La2Pt4Ga3Sn (#115) | DFT (r2SCAN) | formation energy -1.05 eV/atom
ScRhCuGa (#216) | DFT (r2SCAN) | formation energy -0.62 eV/atom